Calculated properties

BBe18CuSe20 in P-42m | HSE06 | net magnetic moment per formula unit: 0.00 μB
LaPtSb in F-43m | r2SCANh | net magnetic moment per formula unit: 0.00 μB
MnWO4 in P2/c | LDA (remark: in its own antiferromagnetic order) | net magnetic moment per formula unit: 0.00 μB
Cs2Pd9Pt4Rh2Te30 in P-31m | r2SCAN | net magnetic moment per formula unit: 0.00 μB
Ce15B8N25 in R-3c | r2SCAN+rVV10 | net magnetic moment per formula unit: 5.00 μB
Cu2GaMnSe4 in I-42m | r2SCAN | net magnetic moment per formula unit: 4.0 μB
A15 SnV3 in Pm-3n | r2SCAN+D4 (remark: in its own antiferromagnetic order) | net magnetic moment per formula unit: 0.00 μB
GaAsO4 in C2/m | HSE06 | net magnetic moment per formula unit: 0.00 μB
Li2N2Tb in I4/mmm | r2SCAN (remark: 4f moments left out) | net magnetic moment per formula unit: 0.00 μB
AsCsO6Te in P6322 | r2SCAN | net magnetic moment per formula unit: 0.00 μB
RbMgCrBr6 in P312 | M08-HX (remark: another spin order may be lower) | net magnetic moment per formula unit: 3.00 μB
UCo5Si3 in P4/mmm | HISS (remark: another spin order may be lower) | net magnetic moment per formula unit: 8.94 μB